Within PBEsol+DMFT, TiAlN2 [P3m1] is found to have a Sommerfeld coefficient of 9.620 mJ/(mol K²).
orthorhombic BaSrNi₂Zn₂Ge₄ [C222, no. 21] (under an applied pressure of 4 GPa) was studied in PBEsol+DMFT, where its Sommerfeld coefficient equals 13.37 mJ/(mol K²).
the tetragonal YVGe(100) surface [P4/nmm, no. 129] (slab thickness = 9.6 Å) was studied in PBEsol+DMFT, where its Sommerfeld coefficient equals 15.213 mJ/(mol K²).
TiZn2Al5 [C2/m] (+2% biaxial strain in the (010) plane) was studied in PBEsol+DMFT, where its Sommerfeld coefficient equals 6.816 mJ/(mol K²).
Within PBEsol+DMFT, hexagonal Nb₂CrB₆ [P6/mmm, no. 191] (in the V₂CrB₆ lattice) is found to have a Sommerfeld coefficient of 13.203 mJ/(mol K²).
rhombohedral V₃Mo₃Au₂ [R32, no. 155] (in the V₃Mo₃Ni₂ lattice) was studied in PBEsol+DMFT, where its Sommerfeld coefficient equals 31.920 mJ/(mol K²).
orthorhombic V₂MoS₈ [Cmm2, no. 35] (under an applied pressure of 1 GPa) was studied in PBEsol+DMFT, where its Sommerfeld coefficient equals 12.35 mJ/(mol K²).
orthorhombic Mn₂CoNi [Cmmm, no. 65] was studied in PBEsol+DMFT, where its Sommerfeld coefficient equals 47.64 mJ/(mol K²).